- CsTiBr$_3$ (#12): r²SCAN+U+rVV10 formation energy -1.75 eV/atom